Task: estimate the DFT-r2SCAN result for Co3Fe (#51).
Answer: conventional cell volume (8 atoms) 89.44 Å³

Q: What does DFT-HSE06 give for Sr2SeH2 (C2/m)?
A: The unit cell volume is 202.7 Å³ and the number of atoms in the cell is 10.

Task: estimate the rVV10 result for Ga2ScYN4 (#123).
Answer: cell volume 97.02 Å³ and number of atoms in the cell 8

Q: What does PBE+D3 give for rocksalt zinc(II) oxide (#225)?
A: The cell volume (8 atoms) is 80.38 Å³.